crystal  symmetry  method  remark  result
C16H12BrClO2S  P-1  r2SCAN+rVV10  -  dNN(C–H) 1.08 Å; C–C nearest-neighbor distance 1.37 Å; dNN(C–O) 1.37 Å; dNN(O–S) 1.50 Å; dNN(C–Cl) 1.74 Å; dNN(C–Br) 1.90 Å
Mg2SnSiN4  I-42m  r²SCAN  signs depend on the cell's orientation  r41^ion -0.94 pm/V; r63^ion -0.72 pm/V